Simulation summary

compound, system, theory, formation energy with Fermi level in mid gap [eV]
tetradymite Bi2Te2S, "S antisite on the Te site (STe), optimal growth conditions for forming the defect", r2SCAN+rVV10 with HSE06 band edges, 0.18